Computed values

Li2ZnSiTe4 (space group #82); hybrid DFT (HSE06); computed least direct gap 2.64 eV
YMn2Ga2 (space group #139); PBEsol+DMFT (remark: not the ground state); largest lasting moment of a d shell in the paramagnet 3.426 μB; largest instantaneous moment of a d shell 3.607 μB
Li6CoFe(CO3)2(PO4)2 (space group #6); r²SCAN+U; energy above hull 52 meV/atom; density 2.94 g/cm³
delta-Pd2Al3 (space group #164), (11-20)-plane biaxial strain: +2%, cell clamped out of plane; DFT-PBEsol; density of states within about 0.2 eV of the Fermi level 0.241 states/eV per atom; energy relative to the unstrained cell 12.22 meV/atom; mean in-plane stress, positive in tension 5.960 GPa
Mg4Se3S (space group #160); Boltzmann equation in r²SCAN; share of the lattice thermal conductivity that is tunnelling between modes at 300 K by the Boltzmann equation in r2SCAN 0.97 %; ratio of the best direction's lattice thermal conductivity to the worst's at 300 K by the Boltzmann equation in r2SCAN 1.48; lattice thermal conductivity in its worst direction at 300 K by the Boltzmann equation in r2SCAN 12.88 W/(m K); mean width of the phonons, as a share of their frequency, at 300 K by the Boltzmann equation in r2SCAN 0.71 %; mean lattice thermal conductivity at 300 K by the Boltzmann equation in r2SCAN 17.02 W/(m K); mean lattice thermal conductivity in r2SCAN at 300 K in grains of 20 nm 4.28 W/(m K)
ZnSnS2 (space group #12); PET-OMat-S (machine-learned potential); lowest optical phonon at the zone centre (negative if imaginary) -143.0 cm⁻¹
ilmenite-type ZnMnO3; r²SCAN+U; elastic constant (C15) -9.4 GPa
Ni2GaO4 (space group #51), (120) facet; DFT (r2SCAN) (remark: may be polar); surface energy 1.45 J/m²
SnPb2Si13 (space group #111), ε_biax = -2.4% in the (001) plane; hybrid DFT (HSE06); computed band gap 0.00 eV
GdCuO2 (space group R-3m); r²SCAN+U; volume 16.1 Å³ per atom
CaZn11 (space group #141); DFT (r2SCAN); mean Bader charge (Ca) 1.39 e; mean Bader charge (Zn) -0.13 e
NaYbSiO4 (space group #62); r²SCAN shifted to the HSE06 gap; onset of direct absorption at 1 per μm 4.96 eV; computed onset above band gap 0.08 eV; onset of direct absorption at 10 per μm 5.12 eV; direct absorption at 589 nm 0.00 per μm; efficiency of an ideal solar cell 0.5 μm thick by direct absorption 0.0 %
Ca8In2O11 (space group #63); r²SCANh; computed band gap 4.14 eV
Ba2SrO3 (space group #71), F_{O}, 4j site at (0.5, 0, 0.15), most favorable growth conditions for the defect; r²SCAN with HSE06 band edges (remark: further charges may be stable); formation energy with Fermi level at valence band top (charge +1) -2.98 eV
Ni3Zn2Sn2 (space group R3m); DFT (r2SCAN); mean Bader charge (Ni) -0.39 e; mean Bader charge (Zn) 0.27 e; mean Bader charge (Sn) 0.31 e
A15 V3Ir (space group Pm-3n), (100) surface, ending in half a plane of V over V2Ir; DFT (r2SCAN); work function 4.37 eV
SrRuZn2Ga (space group #123); DFT (r2SCAN); quadrupole coupling size (Zn) 34.8 MHz; highest NQR line (Zn) 10.4 MHz; field gradient Vzz (Ga) -18.0 ×10²¹ V/m²; field gradient's asymmetry (Ga) 0.00; quadrupole coupling size (Ga) 74.3 MHz; highest NQR line (Ga) 37.2 MHz
YbB6 (space group #221); vdW-DF3-opt2; energy of formation -0.41 eV per atom
ScInO3 (space group #148), Va_{Sc}; r²SCAN with HSE06 band edges (remark: further charges may be stable); zero phonon line (electron capture at charge -2) 2.90 eV; relaxation energy (electron capture at charge -2) 1.06 eV; mean phonon energy (electron capture at charge -2) 53 meV; lower bound on the Huang Rhys factor (electron capture at charge -2) 20.2; classical barrier to nonradiative capture (electron capture at charge -2) 0.79 eV; emission peak if radiative (electron capture at charge -2) 1.84 eV
ilmenite NaBiO3; r²SCANh, of the electrons alone, at long wavelengths; birefringence 0.340; refractive index 1.938
C8H10N4OS2 (space group #4); r²SCAN + SOC; r2SCAN gap with the coupling 1.54 eV
Sn4C2TeSe (space group #187); SCAN (remark: doubtful: it includes the strain energy of another functional's geometry); energy of formation 0.68 eV per atom
Ag2GeS3 (space group Cc); DFT (r2SCAN) (remark: signs depend on the cell's orientation); second-harmonic coefficient (d32) -50.2 pm/V; second-harmonic coefficient (d12) 50.2 pm/V; second-harmonic coefficient (d31) -16.9 pm/V; second-harmonic coefficient (d13) 13.6 pm/V; second-harmonic coefficient (d33) -13.2 pm/V; second-harmonic coefficient (d11) -10.2 pm/V
CuPt4 (space group I4/m), -1.6% biaxial strain in the (001) plane; MEAM (force field); lowest optical phonon at the zone centre (negative if imaginary) 103.3 cm⁻¹
TiNi9Ge2 (space group #123); DFT (r2SCAN); width of hyperbolic range 0.00 eV; mean interband ε2 from 800 to 2500 nm 57
V5SiC2 (space group #140), Co in dilute solid solution; DFT (r2SCAN) (remark: it replaces Si); heat of solution at saturation 1.04 eV; change of volume -1.3 Å³ per solute atom
BaLa2FeO6 (space group R-3); MACE-MPA-0 (machine-learned potential); volume 16.8 Å³ per atom
C14H14CuN4O8 (space group #2); r²SCAN+rVV10; electron density of states mass 13 m_e; effective density of conduction states at 300 K 1.2e+21 per cm³; distance to the next conduction band of its spin 1.73 eV; distance to the conduction bottom of the other spin 1.78 eV; hole mass 11 m_e; hole density of states mass 6.5 m_e
Pb2O3 (space group #14); hybrid DFT (HSE06); computed band gap 2.08 eV
Hg(OH)F (space group #19); r²SCAN + SOC; undoped conductivity over relaxation time (900 K) 0.00039 ×10¹⁸ per Ω m s
hexagonal perovskite Ba5Nb4O15; hybrid DFT (HSE06); energy of formation -3.02 eV per atom
Cs2Ca2NpS6 (space group #12); r²SCAN+rVV10; distance to the next valence band of its spin 0.06 eV